DFT results

[DFT-HSE06] Br5 Sb1 Sr4 [C2/m]: cell volume (20 atoms) = 788.8 Å³
[DFT-r2SCAN] Zn5SSe4 [I4/mmm]: cell volume = 366.2 Å³, number of formula units Z = 2, volume per atom = 18.31 Å³
[DFT-r2SCAN] K1 La1 S1 Se1 [R3m]: cell volume (hexagonal axes) = 369.2 Å³, number of atoms in the cell = 12, volume per atom = 30.77 Å³
[DFT (LDA)] ordered Sn₀.₅Ge₀.₅S₀.₇₅Te₀.₂₅ [Pm]: cell volume (8 atoms) = 186.6 Å³
[DFT-PBE] Al2 Cd1 O6 Zn2 [R3m]: cell volume (hexagonal axes, 33 atoms) = 377.9 Å³, volume per atom = 11.45 Å³
[DFT-PBE] O6 Pb2 Sn1 Ti1 [P4/mmm]: cell volume (Z = 1) = 133.9 Å³
[DFT-PBE] ordered Hf₀.₅Zr₀.₅Se₂ [Pmmn]: cell volume (12 atoms) = 288.8 Å³
[r2SCAN+D3(BJ)] Bi2 Ca1 S4 [R-3m]: cell volume (hexagonal axes) = 530.9 Å³, number of atoms in the cell = 21
[HSE06+D3] TlLuO2 [R-3m]: cell volume (hexagonal axes) = 386.4 Å³, number of formula units Z = 6, volume per atom = 16.10 Å³
[DFT-r2SCAN] CoGa2 [P4/mmm]: cell volume = 43.82 Å³, number of formula units Z = 1, volume per atom = 14.61 Å³
[DFT (LDA)] ScAgTe2 [P-3m1]: cell volume (4 atoms) = 96.41 Å³
[r2SCAN+rVV10] Ga1 I1 Te1 [Pnnm]: cell volume = 415.9 Å³, number of formula units Z = 4, volume per atom = 34.66 Å³
[DFT (LDA)] In2 Te3 [P3m1]: cell volume = 178.7 Å³, number of atoms in the cell = 5
[vdW-DF3-opt1] I1 O2 Pb1 Sb1 [Cmcm]: cell volume (Z = 4) = 430.7 Å³
[r2SCAN+rVV10] As1 F6 O2 Pt1 [Cmmm]: cell volume = 251.1 Å³, number of atoms in the cell = 20
[DFT-r2SCAN] As2 Be1 Mn6 Nb6 Si3 [P3]: cell volume = 259.9 Å³, number of atoms in the cell = 18, volume per atom = 14.44 Å³
[HSE06+D3] stibioclaudetite (SbAsO₃): cell volume (Z = 4) = 310.0 Å³
[vdW-DF] Cs1 F6 In2 K1 [R3]: cell volume (hexagonal axes) = 643.8 Å³, number of formula units Z = 3, volume per atom = 21.46 Å³
[rev-vdW-DF2] Bi1 P2 Sb1 Te6 [Cm]: cell volume (20 atoms) = 609.3 Å³
[DFT-PBE] Ga1 O3 Sc1 [C2/m]: cell volume (20 atoms) = 243.7 Å³
[DFT-r2SCAN] CaIn6Sn [Immm]: cell volume = 422.9 Å³, number of formula units Z = 2
[DFT-HSE06] tistarite (Ti₂O₃): cell volume (hexagonal axes, Z = 6) = 309.3 Å³
[PET-OMat-S (machine-learned potential)] antifluorite Mg₂Pb: cell volume = 330.2 Å³, number of atoms in the cell = 12
[DFT-r2SCAN] Co1 Ni4 Pd3 [I4/mmm]: cell volume (16 atoms) = 198.3 Å³
[PET-OMat-S (machine-learned potential)] VPtGe [P21/m]: cell volume = 88.99 Å³, number of formula units Z = 2, volume per atom = 14.83 Å³
[SevenNet-0 (machine-learned potential)] NbNi2Al [P63/mmc]: cell volume = 110.5 Å³, number of formula units Z = 2
[DFT-r2SCAN] ordered Cs₀.₂₅Rb₀.₂₅K₀.₅I [P2/m]: cell volume (8 atoms) = 396.6 Å³, volume per atom = 49.57 Å³
[DFT-r2SCAN] F4 Ni1 Pd1 [Cmmm]: cell volume = 150.1 Å³, number of atoms in the cell = 12, volume per atom = 12.51 Å³
[DFT-r2SCAN] Cs1 K1 Ni1 P2 [Cmcm]: cell volume = 529.2 Å³, number of atoms in the cell = 20
[MACE-MPA-0 (machine-learned potential)] Ba1 Ga4 [I4/mmm]: cell volume = 231.9 Å³, number of formula units Z = 2, volume per atom = 23.19 Å³
[DFT-r2SCAN] TiTa2Mo3 [P4/mmm]: cell volume = 98.44 Å³, number of atoms in the cell = 6, volume per atom = 16.41 Å³
[DFT-PBE] Ge [Cmcm]: cell volume = 620.3 Å³, number of atoms in the cell = 24, volume per atom = 25.84 Å³